| formula | symmetry | theory | remark | result |
|---|---|---|---|---|
| tetragonal YC2 | I4/mmm | r2SCAN meta-GGA | - | volume of the conventional unit cell 83.56 Å³; number of atoms in the cell 6 |
| InAl11O17 | P63/mmc, #194 | DFT (PBEsol) | - | volume of the conventional unit cell (58 atoms) 623.9 Å³ |
| GeI2 | P42/mnm | DFT (PBE) | - | volume of the conventional unit cell (6 atoms) 230.0 Å³ |
| Zr2Pt2S6TeSe | Cm, #8 | rev-vdW-DF2 | doubtful: it relaxed to a cell whose proportions differ from the given one's by over 8% | volume of the conventional unit cell (24 atoms) 528.8 Å³ |
| LaOsSi3 | I4mm, #107 | HSE06 hybrid DFT | - | volume of the conventional unit cell (10 atoms) 181.5 Å³; volume per atom 18.15 Å³ |
| TiNbIr6 | P4/mmm | DFT (PBEsol) | - | volume of the conventional unit cell 114.8 Å³; number of formula units Z 1 |
| Co4N | Pm-3m, #221 | PET-OMat-S (machine-learned potential) | - | volume of the conventional unit cell 51.44 Å³; number of atoms in the cell 5 |
| Sc2GeP | Cmcm, #63 | HSE06 hybrid DFT | - | volume of the conventional unit cell 303.2 Å³; number of atoms in the cell 16; volume per atom 18.95 Å³ |
| halite (NaCl) | - | PBE+D4 | - | volume of the conventional unit cell 182.0 Å³; number of atoms in the cell 8 |
| Zr3AuN | Pm-3m, #221 | r2SCAN meta-GGA | - | volume of the conventional unit cell 87.87 Å³; number of formula units Z 1; volume per atom 17.57 Å³ |
| GeSn4 | R-3m | DFT (PBEsol) | - | volume of the conventional unit cell (hexagonal axes) 972.7 Å³; number of formula units Z 6 |
| Nb3Mo3Co7 | R3m, #160 | DFT-LDA | - | volume of the conventional unit cell (hexagonal axes) 484.6 Å³; number of atoms in the cell 39; volume per atom 12.42 Å³ |